Computed values

DFT (r2SCAN) run on monoclinic FeMn₂KS₄ in No. 13 finished: D_calc = 2.68 g cm⁻³, ΔE vs. competing phases = 40 meV atom⁻¹, cohesive energy per atom = 4.01 eV/atom
DFT (r2SCAN) run on tetragonal Mo₄As in No. 129 finished: D_calc = 9.66 g cm⁻³, ΔE vs. competing phases = 121 meV atom⁻¹, cohesive energy per atom = 5.10 eV/atom, total density of states (TDOS) at E_F = 0.65 per eV per atom
DFT (PBEsol) run on trigonal SnTa₂SiC₄ in No. 156, periodic 3/3 multilayer finished: D_calc = 8.509 g cm⁻³, mean nearest-neighbour distance = 2.031 angstrom, unit-cell edge length a = 3.329 angstrom, unit-cell edge length c = 33.95 angstrom, mean interatomic distance between silicon and its 4 nearest neighbouring atoms = 1.968 angstrom, mean interatomic distance between tin and its 4 nearest neighbouring atoms = 2.156 angstrom
r2SCAN+U run on cubic CrTlCs₂F₆ in No. 225 finished: D_calc = 5.48 g cm⁻³, ΔE vs. competing phases = -28 meV atom⁻¹
r2SCAN+D4 run on orthorhombic ZnAs₂O₃Cl₂ in No. 19 finished: D_calc = 3.91 g cm⁻³
r2SCAN+rVV10 run on trigonal AlRbGe₂O₆ in No. 162 finished: D_calc = 4.16 g cm⁻³, ΔE vs. competing phases = 43 meV atom⁻¹, cohesive energy per atom = 5.26 eV/atom
DFT (r2SCAN) run on Tb3Rh4In in P4/mmm finished: D_calc = 10.96 g cm⁻³, ΔE vs. competing phases = 34 meV atom⁻¹, total density of states (TDOS) at E_F = 0.30 per eV per atom
DFT (r2SCAN) run on orthorhombic Ta₂H in No. 21 finished: D_calc = 15.63 g cm⁻³, ΔE vs. competing phases = 42 meV atom⁻¹, cohesive energy per atom = 6.23 eV/atom, total density of states (TDOS) at E_F = 0.49 per eV per atom
r2SCAN+rVV10 run on monoclinic Hf₂Sb₃Te in No. 8 finished: D_calc = 9.57 g cm⁻³, ΔE vs. competing phases = 26 meV atom⁻¹, cohesive energy per atom = 4.65 eV/atom, total density of states (TDOS) at E_F = 0.39 per eV per atom
DFT (r2SCAN) run on cubic ReCrK₂O₆ in No. 225 finished: D_calc = 5.93 g cm⁻³, ΔE vs. competing phases = 58 meV atom⁻¹, cohesive energy per atom = 5.04 eV/atom
DFT (r2SCAN) run on cubic Fe₂SrNaO₆ in No. 225 finished: D_calc = 4.96 g cm⁻³, ΔE vs. competing phases = 71 meV atom⁻¹, cohesive energy per atom = 4.74 eV/atom, total density of states (TDOS) at E_F = 0.27 per eV per atom
DFT (r2SCAN) run on Ti6N in C2/m finished: D_calc = 4.64 g cm⁻³, cohesive energy per atom = 5.25 eV/atom, total density of states (TDOS) at E_F = 0.881 per eV per atom
DFT (r2SCAN) run on Mn2RhSb3 in P6322 finished: D_calc = 7.80 g cm⁻³, cohesive energy per atom = 3.55 eV/atom, total density of states (TDOS) at E_F = 0.422 per eV per atom
DFT (PBE) run on hexagonal V₅CAs₃ in No. 193 finished: D_calc = 7.05 g cm⁻³, ΔE vs. competing phases = 96 meV atom⁻¹, cohesive energy per atom = 5.30 eV/atom, total density of states (TDOS) at E_F = 0.92 per eV per atom
DFT (r2SCAN) run on La2MoO6 in P21/c finished: D_calc = 6.83 g cm⁻³, ΔE vs. competing phases = 102 meV atom⁻¹, cohesive energy per atom = 6.47 eV/atom
r2SCAN+U run on triclinic LiFeAsO₄F in No. 2 finished: D_calc = 3.96 g cm⁻³, ΔE vs. competing phases = -17 meV atom⁻¹
DFT (r2SCAN) run on SrHgO2 in R-3m finished: D_calc = 6.58 g cm⁻³, cohesive energy per atom = 3.84 eV/atom
DFT (PBE) run on cubic TaNaO₃ finished: D_calc = 6.65 g cm⁻³, ΔE vs. competing phases = 14 meV atom⁻¹, cohesive energy per atom = 6.35 eV/atom; vs expt.: TaNaO3 (perovskite type, Pnma): density 7.119 g/cm³ (X-ray cell volume)
r2SCAN+rVV10 run on orthorhombic Cd₂Tl₂Te₃ in No. 36 finished: D_calc = 7.05 g cm⁻³, ΔE vs. competing phases = 9 meV atom⁻¹, cohesive energy per atom = 2.55 eV/atom
DFT (r2SCAN) run on triclinic Ni₂La₈Sb₅ in No. 1, treated as non-magnetic finished: D_calc = 6.63 g cm⁻³, cohesive energy per atom = 4.63 eV/atom, total density of states (TDOS) at E_F = 0.67 per eV per atom
r2SCAN+rVV10 run on rhombohedral VMn₃O₃F₃ in No. 146 finished: D_calc = 4.57 g cm⁻³, ΔE vs. competing phases = 86 meV atom⁻¹, cohesive energy per atom = 5.14 eV/atom
r2SCAN+U+rVV10 run on orthorhombic MoBrCl₂ in No. 63 finished: D_calc = 3.78 g cm⁻³, ΔE vs. competing phases = 41 meV atom⁻¹
DFT (r2SCAN) run on rhombohedral Ta₂HfUC₄ in No. 166 finished: D_calc = 13.94 g cm⁻³, ΔE vs. competing phases = -3 meV atom⁻¹, cohesive energy per atom = 8.04 eV/atom, total density of states (TDOS) at E_F = 0.42 per eV per atom
DFT (PBE) run on K3PdH5 in P4/mbm finished: D_calc = 2.34 g cm⁻³, ΔE vs. competing phases = 7 meV atom⁻¹, cohesive energy per atom = 2.23 eV/atom
DFT (r2SCAN) run on orthorhombic Ca₇GeN₆ in No. 60 finished: D_calc = 3.33 g cm⁻³, ΔE vs. competing phases = -1 meV atom⁻¹, cohesive energy per atom = 4.35 eV/atom
DFT (r2SCAN) run on Pb3Bi in Pmm2 finished: D_calc = 11.01 g cm⁻³, ΔE vs. competing phases = 42 meV atom⁻¹, cohesive energy per atom = 2.64 eV/atom, total density of states (TDOS) at E_F = 0.52 per eV per atom
DFT (PBEsol) run on CaCN2 in P63/mmc finished: D_calc = 2.33 g cm⁻³; vs expt.: CaCN2 (trigonal, R-3m): density 2.29 g/cm³ (293 K)
DFT (r2SCAN) run on tetragonal Ni₆TiGe in No. 123 finished: D_calc = 8.76 g cm⁻³, ΔE vs. competing phases = 2 meV atom⁻¹, cohesive energy per atom = 4.91 eV/atom, total density of states (TDOS) at E_F = 0.33 per eV per atom
DFT (r2SCAN) run on Rh6IrB3 in Cmc21 finished: D_calc = 11.99 g cm⁻³, ΔE vs. competing phases = 43 meV atom⁻¹, total density of states (TDOS) at E_F = 0.96 per eV per atom
DFT (r2SCAN) run on cubic SnZnNiMg in No. 216 finished: D_calc = 6.89 g cm⁻³, cohesive energy per atom = 2.76 eV/atom, total density of states (TDOS) at E_F = 0.318 per eV per atom
r2SCAN+rVV10 run on Na2Ni3As3 in P-6m2 finished: D_calc = 5.15 g cm⁻³, cohesive energy per atom = 3.63 eV/atom, total density of states (TDOS) at E_F = 0.53 per eV per atom
DFT (r2SCAN) run on MgMoZnB2 in P3m1 finished: D_calc = 5.62 g cm⁻³, ΔE vs. competing phases = 197 meV atom⁻¹, cohesive energy per atom = 4.37 eV/atom, total density of states (TDOS) at E_F = 0.51 per eV per atom